DFT results

Task: estimate the strained cells' levels (r2SCAN, without spin-orbit coupling) result for gamma′-GaSe (R-3m) (temperature: 900, bands: hse06, carriers: holes, doping: 19).
Answer: holes' deformation potential 2.9 eV

Task: estimate the strained cells' levels (r2SCAN, without spin-orbit coupling) result for Sc2TiO5 (Cmcm) (temperature: 900, bands: hse06, carriers: holes, doping: 19).
Answer: holes' deformation potential 1.6 eV